Simulation summary

1. Tm2MgGe2 (#127): PBEsol, harmonic vibrational contribution to the entropy at T = 298 K from DFT-PBEsol 178.5 J/(mol K), lowest phonon frequency at cell-doubling q-points (PBEsol, negative if imaginary) 63 cm⁻¹, GGA-PBEsol frequency of the top Gamma-point phonon excluding the LO shift 261 cm⁻¹, centroid of the PBEsol phonon density of states 151 cm⁻¹, E_ZPE from PBEsol phonons 28.0 meV/atom, ratio of upper to lower edge frequency of the lowest phonon band gap (PBEsol, 1 if no gap) 1.18